Calculated properties

When In5Zn2ZrHf3 [Pm, monoclinic] is calculated with PET-OMat-S (machine-learned potential), the volume of the unit cell (11 atoms) is 230.1 Å³. When ZrHfN2 [P4/mmm, tetragonal] is calculated with PET-OMAD-S (machine-learned potential), the cell volume V is 46.26 Å³ and the number of atoms in the cell is 4.